First-principles data

Formula; Space group; Functional; Remark; Result
triclinic BiBr5IInK2; P1; r²SCAN; -; "cell volume V 402.9 Å³; number of atoms in the cell 10"
cubic Cu3F12Li4Sr; Im-3; r²SCAN; -; "unit cell volume 406.8 Å³; number of formula units Z 2"
tetragonal Mg2Y; P4/nmm; r²SCAN; -; "unit cell volume 157.2 Å³; number of atoms in the cell 6"
tetragonal GeMg4S5; I4; PET-OMAD-S (machine-learned potential); -; "volume of the unit cell 356.1 Å³; number of atoms in the cell 20; volume per atom 17.80 Å³"
hexagonal Al3CeNi2; P6/mmm; rev-vdW-DF2; -; "unit cell volume 96.60 Å³; number of atoms in the cell 6"
HfCr4Al3; P4/mmm; HSE06; doubtful: it relaxed to a cell whose proportions differ from the given one's by over 8%; "unit cell volume (Z = 1) 125.4 Å³; volume per atom 15.68 Å³"
Na2MgF4; Pbam; r²SCAN; -; "unit cell volume 163.5 Å³; number of atoms in the cell 14"
Ba3Pt; Pnma; r²SCAN; -; "unit cell volume (16 atoms) 724.0 Å³; volume per atom 45.25 Å³"